DFT results

BiO4I [Pca2_1], wavelength: 1064; at 1064 nm, r2SCAN carried to HSE06's gap by Miller's rule; maximum phase-matched effective nonlinear coefficient at 1064 nm: 5.10 pm/V; phase-matched figure of merit d_eff²/n³ at 1064 nm: 2.26 pm²/V²; Kurtz–Perry effective NLO coefficient dKP at a fundamental wavelength of 1064 nm: 7.82 pm/V; maximum second-order NLO coefficient d with the second harmonic co-polarized with the 1064 nm pump: 13.36 pm/V